DFT results

## Y5NiTe4 in I4/m
PBEsol+DMFT results
electronic heat capacity coefficient γ: 20.42 mJ/(mol K²)

## Ag3Ni2Rh in P4/mmm
PBEsol+DMFT results
electronic heat capacity coefficient γ: 36.186 mJ/(mol K²)

## K2HfRuO6 in Fm-3m
PBEsol+DMFT results
electronic heat capacity coefficient γ: 33.60 mJ/(mol K²)

## GeNbRu in P-6m2
PBEsol+DMFT results
electronic heat capacity coefficient γ: 3.762 mJ/(mol K²)

## Cr2MoN4W in P-6m2, (11-20) slab, 4.2 Å thin film
PBEsol+DMFT results
electronic heat capacity coefficient γ: 20.168 mJ/(mol K²)

## CoNi4Al5 in P3m1
PBEsol+DMFT results
electronic heat capacity coefficient γ: 23.24 mJ/(mol K²)

## AlNTi2 MAX phase
PBEsol+DMFT results
electronic heat capacity coefficient γ: 5.200 mJ/(mol K²)
experiment: Sommerfeld coefficient 5.92 mJ/(mol K²) (MAX phase, low-temperature heat capacity)

## V3B4 in Immm, -1.5% uniaxial strain along [001]
PBEsol+DMFT results
electronic heat capacity coefficient γ: 7.847 mJ/(mol K²)